| compound | space group | method | remark | result | measured |
|---|---|---|---|---|---|
| Ra4CaU3O12 | C2/m | r²SCAN+U | - | energy above hull 0.0 meV/atom; density 8.77 g/cm³ | - |
| K2Dy4Cu4Se9 | C2/m | r2SCAN | 4f levels left out | energy above hull 5 meV/atom; density 6.22 g/cm³ | - |
| Mg3Si2O5(OH)4 | P6_3cm | r²SCAN+rVV10 | - | energy above hull 0.0 meV/atom; cohesive energy 5.24 eV/atom; density 2.62 g/cm³ | density = 2560 kg/m³ (antigorite) |
| C4H10N14O3 | P-1 | r²SCAN+rVV10 | - | energy above hull 462 meV/atom; cohesive energy 4.15 eV/atom; density 1.82 g/cm³ | - |
| Ga2S3 | I41md | r²SCAN+rVV10 | - | energy above hull 31 meV/atom; cohesive energy 3.84 eV/atom; density 3.28 g/cm³ | Ga2S3 (Cc): cohesive energy = 3.92 eV per atom (heats of formation); Ga2S3 (α, monoclinic, Cc): density = 3.74 g/cm³ |
| Zn3In2O6 | P2_1/m | r2SCAN | - | energy above hull 40 meV/atom; cohesive energy 4.08 eV/atom; density 6.29 g/cm³ | - |
| Fr2PtH2 | I4/mmm | r²SCAN+rVV10 | - | energy above hull 0.0 meV/atom; density 8.09 g/cm³; formation energy with spin-orbit coupling -0.328 eV/atom | - |
| CaHoCuS3 | Cmcm | r2SCAN | 4f levels left out | energy above hull 0.0 meV/atom; density 4.95 g/cm³ | - |
| SrLaMo2O8 | I-4 | r²SCAN+U | - | energy above hull 30 meV/atom; density 5.25 g/cm³ | - |
| C30H28S2 | P-1 | r²SCAN+rVV10 | - | energy above hull 182 meV/atom; cohesive energy 5.02 eV/atom; density 1.31 g/cm³ | - |
| Cs4BrCl3 | Cmmm | r²SCAN+rVV10 | - | energy above hull 43 meV/atom; cohesive energy 3.29 eV/atom; density 3.48 g/cm³ | - |
| Tl2CoCl2F2 | C2/m | r²SCAN+U+rVV10 | - | energy above hull 43 meV/atom; density 6.44 g/cm³; formation energy with spin-orbit coupling -1.569 eV/atom | - |